Calculations on holes in the valence band of BiTeO₄ in C2 with r2SCAN + spin-orbit coupling yield a Seebeck coefficient S at T = 900 K and doping concentration 1e+18 cm⁻³ of 775 uV/K, a Seebeck coefficient S at T = 900 K and doping concentration 1e+19 cm⁻³ of 576 uV/K, a Seebeck coefficient S at T = 900 K and doping concentration 1e+20 cm⁻³ of 378 uV/K and a Seebeck coefficient S at T = 900 K and doping concentration 1e+21 cm⁻³ of 183 uV/K.
Calculations on conduction-band electrons in SrSnSiO₅ in C2/c with HSE06 + spin-orbit coupling yield a Seebeck coefficient S at T = 900 K and doping concentration 1e+18 cm⁻³ of -528 uV/K, a Seebeck coefficient S at T = 900 K and doping concentration 1e+19 cm⁻³ of -331 uV/K and a Seebeck coefficient S at T = 900 K and doping concentration 1e+20 cm⁻³ of -151 uV/K.